Calculated properties

Crystal & Space group & System & Functional & Remark & Result \\
\hline
Zr₂SSe₂Te & Cm, no. 8 & - & HSE06+D3(BJ) & - & lowest optical-branch frequency at the BZ center (negative for an imaginary mode) 67.63 cm^-1 \\
CsCuSe & Cmcm, no. 63 & under uniaxial strain of +2.4% in the [100] direction & DFT (r2SCAN) & - & lowest optical-branch frequency at the BZ center (negative for an imaginary mode) 21.41 cm^-1; mean clamped-ion dielectric constant 4.012; static refractive index n(0) averaged over directions 2.003 \\
SrV2O6 & C2/m & - & DFT (r2SCAN) & - & lowest optical-branch frequency at the BZ center (negative for an imaginary mode) 86.65 cm^-1; mean clamped-ion dielectric constant 4.557; static refractive index n(0) averaged over directions 2.135 \\
iron disilicide & I4/mcm, no. 140 & - & PET-OMat-S (machine-learned potential) & not the ground state & lowest optical-branch frequency at the BZ center (negative for an imaginary mode) 171.4 cm^-1 \\
ScAu₂Sn & P4/mmm, no. 123 & - & PET-OMat-S (machine-learned potential) & - & lowest optical-branch frequency at the BZ center (negative for an imaginary mode) 26.12 cm^-1 \\
V₂Zn₅Fe & C222, no. 21 & using the V₂AlZn₅ cell parameters & DFT (r2SCAN) & - & lowest optical-branch frequency at the BZ center (negative for an imaginary mode) 66.63 cm^-1 \\
BaPd₃Ga₂ & P6/mmm, no. 191 & - & MACE-MPA-0 (machine-learned potential) & - & lowest optical-branch frequency at the BZ center (negative for an imaginary mode) 38.86 cm^-1 \\
Rb₂P₂SO₅ & Imm2, no. 44 & - & DFT (PBEsol) & - & lowest optical-branch frequency at the BZ center (negative for an imaginary mode) -69.34 cm^-1; mean clamped-ion dielectric constant 2.420; static refractive index n(0) averaged over directions 1.556 \\
Rb2NaCaF6 & Fm-3m & at 6 GPa & DFT (PBEsol) & - & lowest optical-branch frequency at the BZ center (negative for an imaginary mode) -62.45 cm^-1 \\
ZrGeSb & P4/nmm & -1% uniaxial strain along [001] & hybrid DFT (HSE06) & - & lowest optical-branch frequency at the BZ center (negative for an imaginary mode) 102.0 cm^-1 \\
MgHgSi2P4 & I-4 & - & DFT (PBEsol) & - & lowest optical-branch frequency at the BZ center (negative for an imaginary mode) 64.43 cm^-1; mean clamped-ion dielectric constant 11.21; directionally averaged lattice thermal conductivity κL at 300 K 6.325 W/mK; phonon thermal conductivity perpendicular to the c-axis at 300 K 6.613 W/mK; c-axis phonon thermal conductivity κph at T = 300 K 5.747 W/mK; directionally averaged lattice thermal conductivity at 300 K without isotope scattering 6.393 W/mK \\
A15 Nb₃Au & - & biaxial ε∥ = +0.5%, (110) plane & DFT (r2SCAN) & - & lowest optical-branch frequency at the BZ center (negative for an imaginary mode) 77.09 cm^-1 \\
In3AlP2Sb2 & Cmm2 & - & PET-OMAD-S (machine-learned potential) & - & lowest optical-branch frequency at the BZ center (negative for an imaginary mode) 43.42 cm^-1; directionally averaged lattice thermal conductivity κL at 300 K 9.806 W/mK; directionally averaged lattice thermal conductivity at 300 K without isotope scattering 9.853 W/mK \\
In₇N₂P₄As & R3m, no. 160 & -2.25% [112̄0] uniaxial strain, lateral dimensions fixed & DFT (r2SCAN) & - & lowest optical-branch frequency at the BZ center (negative for an imaginary mode) 28.15 cm^-1 \\
Ga₅N₃As₂ & R3m, no. 160 & - & DFT (r2SCAN) & - & lowest optical-branch frequency at the BZ center (negative for an imaginary mode) 49.93 cm^-1 \\
CdZnSe₂ & Cm, no. 8 & - & DFT (r2SCAN) & - & lowest optical-branch frequency at the BZ center (negative for an imaginary mode) 37.19 cm^-1 \\
PbBiF5 & C2/c & - & DFT (PBEsol) & - & lowest optical-branch frequency at the BZ center (negative for an imaginary mode) -37.01 cm^-1; mean clamped-ion dielectric constant 2.974; static refractive index n(0) averaged over directions 1.724 \\
B₂Ga₂Al₃As₇ & R3m, no. 160 & - & DFT (PBEsol) & - & lowest optical-branch frequency at the BZ center (negative for an imaginary mode) 37.83 cm^-1 \\
CsAuF5 & C2/m & - & PET-MAD-S 1.6 (machine-learned potential) & - & lowest optical-branch frequency at the BZ center (negative for an imaginary mode) 69.54 cm^-1 \\
SrCdSn₂P₄ & I4̄, no. 82 & - & DFT (PBEsol) & - & lowest optical-branch frequency at the BZ center (negative for an imaginary mode) 46.43 cm^-1 \\
aluminium tantalate & F4̄3m, no. 216 & - & PBE0-1/3 & - & lowest optical-branch frequency at the BZ center (negative for an imaginary mode) 61.67 cm^-1 \\
Au2CuSn & R3m & -1% biaxial strain in the (10-10) plane & SevenNet-0 (machine-learned potential) & - & lowest optical-branch frequency at the BZ center (negative for an imaginary mode) 56.57 cm^-1 \\
FeMn₂Pt & P4/mmm, no. 123 & - & DFT (PBEsol) & doubtful & lowest optical-branch frequency at the BZ center (negative for an imaginary mode) 125.2 cm^-1 \\
Al₃P₂As & Imm2, no. 44 & - & PET-MAD-S 1.6 (machine-learned potential) & - & lowest optical-branch frequency at the BZ center (negative for an imaginary mode) 116.5 cm^-1 \\